Computed values

| Crystal | Symmetry | Method | Remark | Result |
|---|---|---|---|---|
| Fr2NaCmF6 | Fm-3m | r2SCAN meta-GGA | - | volume of the conventional unit cell 794.4 Å³; number of atoms in the cell 40 |
| C6N6S3 | P2_1/m, No. 11 | r2SCAN+D3(BJ) | - | volume of the conventional unit cell 490.9 Å³; number of atoms in the cell 30 |
| YTiIr2Al | I-4m2, No. 119 | optB88-vdW | - | volume of the conventional unit cell (10 atoms) 185.8 Å³ |
| Sc2Ge2S5 | P-3m1, No. 164 | vdW-DF-cx | - | volume of the conventional unit cell (9 atoms) 185.3 Å³ |
| Al3Ta3N8 | P-6, No. 174 | DFT (PBE) | - | volume of the conventional unit cell (Z = 1) 199.3 Å³ |
| MgAu2Al | Fm-3m | MS-PBEl | - | volume of the conventional unit cell (Z = 4) 265.2 Å³ |
| ordered CuIn0.5Al0.5O2 | P-3m1, No. 164 | DFT (PBE) | - | volume of the conventional unit cell (8 atoms) 97.16 Å³ |
| ordered InTe0.25Se0.25S0.5 | P1, No. 1 | SevenNet-0+D3(BJ) (machine-learned potential) | - | volume of the conventional unit cell 472.4 Å³; number of atoms in the cell 16 |
| ordered Cd0.75Zn0.25Te | P-43m, No. 215 | HSEsol | - | volume of the conventional unit cell 259.2 Å³; number of atoms in the cell 8 |
| MoTc | P-3m1, No. 164 | r2SCAN+rVV10 | - | volume of the conventional unit cell 89.40 Å³; number of formula units Z 3; volume per atom 14.90 Å³ |
| Pb2CdSnSe4 | R3m, No. 160 | r2SCAN meta-GGA | - | volume of the conventional unit cell (hexagonal axes, 24 atoms) 653.6 Å³ |
| Ru2PtAl3 | Cmmm, No. 65 | r2SCAN meta-GGA | - | volume of the conventional unit cell 161.7 Å³; number of atoms in the cell 12 |
| MgPtAs | F-43m, No. 216 | HSE03+SOC | - | volume of the conventional unit cell 221.6 Å³; number of atoms in the cell 12 |
| rock-salt silver(I) chloride | Fm-3m, No. 225 | DFT (PBE) | - | volume of the conventional unit cell 176.1 Å³; number of formula units Z 4 |
| Pb2BiTe3I | R3m, No. 160 | r2SCAN+rVV10 | - | volume of the conventional unit cell (hexagonal axes) 768.6 Å³; number of formula units Z 3; volume per atom 36.60 Å³ |
| ordered Sn0.5Ge0.5O2 | Cmmm, No. 65 | PET-OMat-S+D3(BJ) (machine-learned potential) | - | volume of the conventional unit cell (12 atoms) 131.8 Å³; volume per atom 10.98 Å³ |
| ordered BeGe0.5Si0.5P2 | I-4, No. 82 | r2SCAN meta-GGA | - | volume of the conventional unit cell 273.0 Å³; number of atoms in the cell 16; volume per atom 17.06 Å³ |
| Ag3BiSe4 | Fmm2, No. 42 | r2SCAN meta-GGA | - | volume of the conventional unit cell (Z = 4) 905.2 Å³ |
| Li2AlF5 | P4/mmm, No. 123 | sX-LDA | doubtful: the cell isn't fully relaxed | volume of the conventional unit cell (8 atoms) 88.99 Å³; volume per atom 11.12 Å³ |
| Nb2Si | P-3m1, No. 164 | BLYP | - | volume of the conventional unit cell (3 atoms) 55.91 Å³ |
| Y3Rh2PtIn3 | P-62m, No. 189 | r2SCAN meta-GGA | - | volume of the conventional unit cell (9 atoms) 192.2 Å³ |
| Na3Li(SO4)2·6H2O | R3c, No. 161 | vdW-DF3-opt2 | - | volume of the conventional unit cell (hexagonal axes, Z = 6) 1828 Å³ |
| Li5MoAs3 | C2/m | r2SCAN meta-GGA | - | volume of the conventional unit cell 653.4 Å³; number of formula units Z 4; volume per atom 18.15 Å³ |
| ordered SnS1.75Te0.25 | Pm, No. 6 | r2SCAN+D3(BJ) | - | volume of the conventional unit cell (12 atoms) 292.3 Å³; volume per atom 24.36 Å³ |
| TiZr3O8 | I4/mmm | SevenNet-l3i5 (machine-learned potential) | - | volume of the conventional unit cell (24 atoms) 261.6 Å³ |
| Mg2Fe3Ga | R-3m, No. 166 | MS-PBEl | - | volume of the conventional unit cell (hexagonal axes, 18 atoms) 267.5 Å³; volume per atom 14.86 Å³ |
| Ge7S2SeTe4 | R3m | DFT (PBEsol) | - | volume of the conventional unit cell (hexagonal axes, 42 atoms) 985.3 Å³ |
| Ti5Ge3 | P6_3/mcm, No. 193 | rVV10 | - | volume of the conventional unit cell 262.2 Å³; number of formula units Z 2 |
| Ti2Ni | I4/mmm | MACE-MPA-0 (machine-learned potential) | - | volume of the conventional unit cell 88.75 Å³; number of atoms in the cell 6 |
| BaPt3Ga4 | P4/mmm, No. 123 | r2SCAN meta-GGA | - | volume of the conventional unit cell (Z = 1) 159.0 Å³ |
| B20 RuGe | - | optB88-vdW | - | volume of the conventional unit cell 117.8 Å³; number of formula units Z 4; volume per atom 14.73 Å³ |
| Mg14NbBi | P-6m2 | r2SCAN meta-GGA | - | volume of the conventional unit cell (16 atoms) 357.3 Å³ |